DFT results

1. ZrNb3B8 [P6/mmm]: PET-OMat-S (machine-learned potential) cell volume V (Z = 1) 114.9 Å³, volume per atom 9.573 Å³
2. ordered GeTe0.5Se0.5 [No. 160]: r²SCAN+rVV10 unit cell volume (hexagonal axes) 300.4 Å³, number of atoms in the cell 12, volume per atom 25.03 Å³
3. PbTiO3 (lead titanate) [No. 140]: SevenNet-0 (machine-learned potential) unit cell volume (Z = 4) 250.4 Å³
4. NbO2 (niobium dioxide) [No. 141]: PET-MAD-S 1.6 (machine-learned potential) cell volume 143.2 Å³, number of formula units Z 4, volume per atom 11.93 Å³
5. InGaS3 [No. 169]: r2SCAN volume of the conventional unit cell 718.5 Å³, number of formula units Z 6, volume per atom 23.95 Å³
6. RbZr2NiIr3PdAl2As2 [No. 156]: r2SCAN cell volume 223.2 Å³, number of atoms in the cell 12
7. HfOs [Pm-3m]: PET-OMAD-S (machine-learned potential) volume of the conventional unit cell (Z = 1) 33.51 Å³
8. delafossite AgTaN2 [No. 166]: MACE-MPA-0+D3(BJ) (machine-learned potential) cell volume (hexagonal axes) 161.9 Å³, number of atoms in the cell 12, volume per atom 13.49 Å³
9. InAl2GaPAs3 [Pm]: PBEsol unit cell volume (8 atoms) 186.7 Å³
10. CaNiGe [P4/nmm]: PBEsol volume of the conventional unit cell 112.0 Å³, number of formula units Z 2
11. Ti3Cr5 [No. 65]: PET-OMat-S (machine-learned potential) volume of the conventional unit cell (Z = 2) 216.4 Å³
12. C4H6N4O3Se2 [P-1]: r²SCAN+rVV10 unit cell volume 415.7 Å³, number of atoms in the cell 38